Calculated properties

[optB86b-vdW] β-Cr2N (P-31m), -2.4% uniaxial strain along [0001], other dimensions held: density of states within about 0.2 eV of the Fermi level = 1.017 states/eV per atom
[WC] Al2Pt2LaSc (P-3m1, #164), under an applied pressure of 8 GPa: density of states within about 0.2 eV of the Fermi level = 0.638 states/eV per atom
[r2SCAN+rVV10] Zr2Nb2CN3 (P4mm): density of states within about 0.2 eV of the Fermi level = 0.333 states/eV per atom
[N12] FeHfGe (P4/nmm, #129), (001) surface plane, film thickness 12.4 Å: density of states within about 0.2 eV of the Fermi level = 0.408 states/eV per atom
[r2SCAN+rVV10] TiPt2S2Se4 (P3m1), on the lattice of ZrPt2S2Se4: density of states within about 0.2 eV of the Fermi level = 0.254 states/eV per atom
[revTPSS] tetragonal IrV, (100) plane strained biaxially by +1%: density of states within about 0.2 eV of the Fermi level = 1.081 states/eV per atom, mean Fermi velocity = 4.508 10⁵ m/s, energy relative to the unstrained cell = 4.793 meV/atom, mean in-plane stress, positive in tension = 5.946 GPa
[PBEsol+D3] InZn2Mg3 (P4/mmm, #123): density of states within about 0.2 eV of the Fermi level = 0.330 states/eV per atom
[DFT-LDA] Ti6P2O (C2/m, #12): density of states within about 0.2 eV of the Fermi level = 0.664 states/eV per atom
[DFT (PBEsol)] Ga2Cu4NbSc (P4/mmm, #123): density of states within about 0.2 eV of the Fermi level = 0.681 states/eV per atom
[r2SCAN meta-GGA] ordered Hf0.75Zr0.25N (P4/mmm, #123): density of states within about 0.2 eV of the Fermi level = 0.292 states/eV per atom
[DFT-LDA] Ta3Ti (P4/mmm, #123): density of states within about 0.2 eV of the Fermi level = 1.555 states/eV per atom, mean Fermi velocity = 4.241 10⁵ m/s
[r2SCAN meta-GGA] Ni6BSi2 (P-62m, #189): density of states within about 0.2 eV of the Fermi level = 0.435 states/eV per atom
[PBEsol+SOC] SnIrNp (P-62m, #189): density of states within about 0.2 eV of the Fermi level = 1.879 states/eV per atom, largest spin moment on one atom = 2.985 μB, largest orbital moment on one atom, in size = 2.987 μB
[r2SCAN meta-GGA] Ir2NiTa (I-4m2, #119): density of states within about 0.2 eV of the Fermi level = 1.139 states/eV per atom, mean Fermi velocity = 2.066 10⁵ m/s
[rSCAN] indium monosulfide (Fm-3m, #225), under an applied pressure of 1.5 GPa: density of states within about 0.2 eV of the Fermi level = 0.458 states/eV per atom, mean Fermi velocity = 8.111 10⁵ m/s
[rev-vdW-DF2] MoTa2 (Cmcm, #63): density of states within about 0.2 eV of the Fermi level = 0.831 states/eV per atom
[N12] InRh2Mg (Fm-3m, #225): density of states within about 0.2 eV of the Fermi level = 0.344 states/eV per atom, mean Fermi velocity = 6.681 10⁵ m/s
[r2SCAN meta-GGA] ε-SnCu3 (Pmmn, #59), (010) plane strained biaxially by -1.2%: density of states within about 0.2 eV of the Fermi level = 0.248 states/eV per atom, energy relative to the unstrained cell = 1.989 meV/atom, mean in-plane stress, positive in tension = -1.929 GPa
[DFT (PBEsol)] Co3Ba2S5 (Cmmm, #65) (remark: not the ground state; doubtful: it relaxed to a cell whose proportions differ from the given one's by over 8%): density of states within about 0.2 eV of the Fermi level = 0.769 states/eV per atom, spin polarisation near the Fermi level = -54.55 %, largest spin moment on one atom = 1.191 μB
[DFT (PBEsol)] Co5Fe (Cmmm, #65): density of states within about 0.2 eV of the Fermi level = 0.990 states/eV per atom, spin polarisation near the Fermi level = -65.30 %, shear modulus (Hill average) = 103.8 GPa, Young's modulus (Hill average) = 271.6 GPa, largest spin moment on one atom = 2.591 μB, Poisson's ratio (Hill average) = 0.308
[DFT-LDA] Sc2SbS (R3m, #160): density of states within about 0.2 eV of the Fermi level = 0.656 states/eV per atom, mean Fermi velocity = 3.202 10⁵ m/s
[vdW-DF3-opt1] Mn6O (P-31m, #162), -1.5% axial strain in the [11-20] direction: density of states within about 0.2 eV of the Fermi level = 1.132 states/eV per atom
[rMS-RPBEl] TaVS2Se2 (R3m): density of states within about 0.2 eV of the Fermi level = 0.482 states/eV per atom, spin polarisation near the Fermi level = 1.25 %, largest spin moment on one atom = 1.055 μB
[rSCAN] BiZn4Se2Cl (I4/mmm, #139): density of states within about 0.2 eV of the Fermi level = 0.311 states/eV per atom